First-principles data

## ZnMo6Si (#200)
r2SCAN results
unit cell volume: 117.9 Å³
number of atoms in the cell: 8
volume per atom: 14.74 Å³